DFT (r2SCAN) run on CuPtTi2 (I4/mmm) finished: maximum ρλ over the transport axes = 9.09 ×10⁻¹⁶ Ω m²
r2SCAN+rVV10 run on Na4B3H12Br (P-42m), (100) slab finished: surface ionization energy (IE) calculated with a semilocal XC functional = 7.03 eV, surface electron affinity (semilocal DFT) = 0.57 eV
an optimally tuned hybrid with spin-orbit coupling run on Ruddlesden-Popper ZrBa2O4 finished: theoretical bandgap = 5.24 eV
DFT-LDA run on ZnAg2SiS2Se2 (Fmm2) finished: ΔEf = -0.43 eV/atom
hybrid DFT (HSE06) run on Sb7O5F11 (C2), 7.5 GPa finished: theoretical bandgap = 4.85 eV
DD-RSH-CAM run on fergusonite NbLaO4, point defect La_Nb finished: (2+/+) defect level above the top of the valence band = 1.82 eV, (2+/+) defect level below the bottom of the conduction band = 4.76 eV, (−/2−) defect level above the top of the valence band = 2.08 eV, (−/2−) defect level below the bottom of the conduction band = 4.50 eV
r2SCAN+rVV10 run on KRbCsH3 (P2_1/m) finished: EFG Vzz (Cs) = 1.11 ×10²¹ V/m², EFG asymmetry (Cs) = 0.38, abs(CQ) for Cs = 0.092 MHz, highest-frequency Cs NQR line = 0.019 MHz, EFG Vzz (Rb) = -3.08 ×10²¹ V/m², EFG asymmetry (Rb) = 0.36
DFT (r2SCAN) run on MoRu7 (P-6m2), at 600 K (remark: metallic, and in good metals electrons carry most of the heat; by r2SCAN, their part is 56 W/(m K) at 300 K; the lattice part leaves out scattering by electrons, so may be too high) finished: κ_lat = 14 W m⁻¹ K⁻¹, isotopically pure lattice thermal conductivity = 17 W m⁻¹ K⁻¹, lattice thermal conductivity at a grain size of 100 nm = 11 W m⁻¹ K⁻¹, lattice thermal diffusivity αL = 4.8 mm²/s, isochoric volumetric heat capacity = 2.96 MJ/(m³ K), specific-heat-weighted anharmonic phonon linewidth in percent of frequency = 0.51